DFT results

At the rev-vdW-DF2 level, monoclinic B1 N2 Sc1 in P21/m shows a formation energy of -0.59 eV/atom.

At the r²SCAN level, tetragonal Cu5 Ni4 in I4/mmm shows a formation energy of 0.06 eV/atom.

According to GGA-PBEsol, tetragonal Ga2 Ir1 Sc5 in I4/mmm has a formation energy of -0.53 eV/atom.

At the r²SCAN level, tetragonal Ba1 Ge2 Pd1 Si1 in I4mm shows a formation energy of -0.55 eV/atom.

At the BEEF-vdW level, tetragonal Cr1 Cs2 F2 I4 in I4/mmm shows a formation energy of -1.64 eV/atom.

According to r²SCAN+U, trigonal Cr1 Ge8 Ni8 O48 Te7 in P312 has a formation energy of -1.43 eV/atom.

At the r²SCAN level, tetragonal Cr1 Sb2 Ti5 in I4/mcm shows a formation energy of -0.39 eV/atom.

According to r²SCAN+rVV10, triclinic C16H15N3O4 in P-1 has a formation energy of -0.18 eV/atom.

At the r²SCAN level, La2Bi2O7 in Fd-3m shows a formation energy of -2.29 eV/atom.

At the r²SCAN level, monoclinic Mn1 N3 Nb2 in C2/m shows a formation energy of -0.99 eV/atom.

At the r²SCAN+rVV10 level, orthorhombic FrZnCmSe3 in Cmcm shows a formation energy of -1.57 eV/atom.

At the r²SCAN level, Na2NpTiO6 in P4mm shows a formation energy of -2.81 eV/atom.